First-principles data

r2SCAN+rVV10 gives InTaO₄ (110) with a CdF₂ (110) overlayer a W_sep of 2.11 J/m^2, a shortest interatomic distance across the interface of 2.15 angstrom and an interface dipole of -0.730 eV.
r2SCAN predicts that CuScOSe (No. 129) has an rms displacement of Cu along c at 298 K of 0.137 angstrom, a root-mean-square displacement of copper perpendicular to the c axis at 298 K of 0.127 angstrom, an rms displacement of Sc along c at 298 K of 0.089 angstrom, a root-mean-square displacement of scandium perpendicular to the c axis at 298 K of 0.079 angstrom, an rms displacement of O along c at 298 K of 0.095 angstrom and a root-mean-square displacement of oxygen perpendicular to the c axis at 298 K of 0.073 angstrom.
r2SCAN predicts that a B-on-Ga substitution in melt-quenched amorphous Ga₀.₄O₀.₆ (mean over sites, Fermi level at the valence band's top, against α-rhombohedral B and α-Ga) (remark: the same calculation in HSE06 failed its lab check; a learned potential made the glass) has an E_form for charge state +1 of -0.59 eV and an E_form for charge state 0 of -0.44 eV.
r2SCAN gives the (0001) RbScO₂ surface (No. 194) a specific surface energy of 0.6 J/m^2.
LDA predicts that RbTlO (No. 160) has a c13 of 19.28 GPa, a c33 of 63.63 GPa, a c44 of 14.43 GPa, an isotropic Poisson ratio (VRH) of 0.294, a polycrystalline P-wave velocity of 2.755 km/s and an aggregate shear-wave velocity V_S of 1.489 km/s.
PET-OMAD-S (machine-learned potential) gives Hf₂N₂Se (No. 194) a frequency of the lowest Γ-point optical mode (negative values denote imaginary frequencies) of 52.82 1/cm, a mean phonon thermal conductivity κ_ph at a temperature of 300 K of 18.52 W m-1 K-1, a κ_ph(300 K) perpendicular to the c axis of 23.45 W m-1 K-1, a κ_L along the c axis at 300 K of 8.662 W m-1 K-1 and a mean phonon thermal conductivity κ_ph at 300 K, excluding phonon-isotope scattering of 20.58 W m-1 K-1.
r2SCAN+rVV10 shifted to the HSE06 gap predicts that TlOsOCl₄ (No. 12) has a zero-frequency electronic refractive index of 3.16, a high-frequency dielectric constant ε_∞ of 9.98, a refractive index at 589 nm of 3.90, an optical anisotropy Δn in the long-wavelength limit of 1.294, a Δn(589 nm) of 3.653 and an absorption threshold for vertical transitions at α = 1 μm⁻¹ of 1.09 eV.
r2SCAN+U gives ZnCoF4 (P21/c) an RMS atomic displacement (F, a axis, 298 K) of 0.108 angstrom, a F rms displacement from equilibrium along b, ⟨u_b²⟩^(1/2), at 298 K of 0.114 angstrom and an rms displacement of F along c at 298 K of 0.107 angstrom.